First-principles data

monoclinic CaScFe2Si2C (Cm)
functional: r2SCAN meta-GGA
11 component of the elastic stiffness tensor in Voigt notation: 172 GPa
12 component of the elastic stiffness tensor in Voigt notation: 60.0 GPa
13 component of the elastic stiffness tensor in Voigt notation: 46.7 GPa
22 component of the elastic stiffness tensor in Voigt notation: 208 GPa
23 component of the elastic stiffness tensor in Voigt notation: 37.9 GPa
33 component of the elastic stiffness tensor in Voigt notation: 192 GPa